At the r²SCAN level, tetragonal Si3SrZn4 (space group P4/mmm, no. 123) shows an elastic constant (C11) of 118 GPa, an elastic constant (C12) of 50.9 GPa, an elastic constant (C13) of 55.2 GPa, an elastic constant (C33) of 126 GPa, an elastic constant (C44) of 57.7 GPa and an elastic constant (C66) of 35.7 GPa.

At the r²SCAN level, cubic AgAlCuZr (space group F-43m, no. 216) shows an elastic constant (C11) of 156 GPa, an elastic constant (C12) of 120 GPa and an elastic constant (C44) of 57.1 GPa.